DFT results

* (10-11)-oriented Zr4O surface (No. 148), terminated by half a layer of O, with Zr, Zr, Zr and O beneath: DFT-r2SCAN surface energy per unit area 2.01 J m-2
* (100)-oriented LaZnSbO surface (No. 129), LaZnSbO-terminated, with LaZnSbO beneath: DFT-r2SCAN surface energy per unit area 0.74 J m-2
* Sc3CoIn2 (P4/mmm), (100) surface, ending in half a plane of Sc over CoIn2: DFT-r2SCAN surface energy per unit area 1.61 J m-2
* HoSe2 (P4/nmm), (111) surface, ending in Ho over Se: DFT-r2SCAN surface energy per unit area 0.44 J m-2
* (100)-oriented Co8Ge surface (No. 139): DFT-r2SCAN surface energy per unit area 2.24 J m-2
* (103)-oriented ZnAu2SiTe4 surface (No. 82): DFT-r2SCAN surface energy per unit area 0.25 J m-2
* (110)-oriented ScAsS surface (No. 129): DFT-r2SCAN surface energy per unit area 0.63 J m-2
* (110)-oriented Ca5ZnIn4 surface (No. 123), thickness t = 8.0 Å: DFT-HSE06 (remark: doubtful: it includes the strain energy of another functional's geometry) surface energy per unit area 0.69 J m-2